Computed values

Compound	Symmetry	Case	Functional	Remark	Result
AgZnGaTe3	Cm, no. 8	temperature: 300, grain: 20	Boltzmann equation in PET-MAD, on a structure that the potential relaxed and DFT didn't	-	average κL at 300 K (MLIP, BTE) 3.73 W/m-K; lattice thermal conductivity along the most conductive direction at 300 K from the Boltzmann transport equation with a machine-learned potential 3.82 W/m-K; LTC in the most thermally resistive direction at 300 K from the phonon Boltzmann equation with MLIP force constants 3.59 W/m-K; κL anisotropy (max/min) at 300 K from the phonon BTE with an ML potential 1.07; average isotopically pure lattice thermal conductivity at 300 K (BTE, machine-learning potential) 3.76 W/m-K; average phonon linewidth as a percentage of frequency at 300 K from a BTE calculation with a machine learning potential (MLP) 1.77 %
Fe2GeO5	Imm2, no. 44	temperature: 300	Boltzmann equation in PET-OMat, on a structure that the potential relaxed and DFT didn't	-	average κL at 300 K (MLIP, BTE) 14.93 W/m-K; lattice thermal conductivity along the most conductive direction at 300 K from the Boltzmann transport equation with a machine-learned potential 27.40 W/m-K; LTC in the most thermally resistive direction at 300 K from the phonon Boltzmann equation with MLIP force constants 8.68 W/m-K; κL anisotropy (max/min) at 300 K from the phonon BTE with an ML potential 3.16; average isotopically pure lattice thermal conductivity at 300 K (BTE, machine-learning potential) 15.23 W/m-K; average phonon linewidth as a percentage of frequency at 300 K from a BTE calculation with a machine learning potential (MLP) 1.49 %
CsCuGeTeSe2	P4cc	temperature: 300	Boltzmann equation in PET-MAD, on a structure that the potential relaxed and DFT didn't	-	average κL at 300 K (MLIP, BTE) 0.43 W/m-K; lattice thermal conductivity along the most conductive direction at 300 K from the Boltzmann transport equation with a machine-learned potential 0.68 W/m-K; LTC in the most thermally resistive direction at 300 K from the phonon Boltzmann equation with MLIP force constants 0.30 W/m-K; κL anisotropy (max/min) at 300 K from the phonon BTE with an ML potential 2.25; average isotopically pure lattice thermal conductivity at 300 K (BTE, machine-learning potential) 0.43 W/m-K; average phonon linewidth as a percentage of frequency at 300 K from a BTE calculation with a machine learning potential (MLP) 4.06 %
W2Be2C3	P63/mmc, no. 194	temperature: 300	Boltzmann equation in PET-MAD, on a structure that the potential relaxed and DFT didn't	without scattering by electrons; metallic, and in good metals electrons carry most of the heat; the lattice part leaves out scattering by electrons, so may be too high	average κL at 300 K (MLIP, BTE) 67.14 W/m-K; lattice thermal conductivity along the most conductive direction at 300 K from the Boltzmann transport equation with a machine-learned potential 86.32 W/m-K; LTC in the most thermally resistive direction at 300 K from the phonon Boltzmann equation with MLIP force constants 28.76 W/m-K; κL anisotropy (max/min) at 300 K from the phonon BTE with an ML potential 3.00; average isotopically pure lattice thermal conductivity at 300 K (BTE, machine-learning potential) 73.31 W/m-K; lattice thermal conductivity along the a axis at 300 K from the Boltzmann transport equation with a machine learning interatomic potential 86.32 W/m-K